First-principles data

Formula & Symmetry & Functional & ΔH$_f$ [eV per atom] \\
\hline
IrNaO$_3$ & Cmcm & DFT (PBEsol) & -1.12 \\
In$_2$BaPo$_4$ & Cccm & r2SCAN meta-GGA & -0.79 \\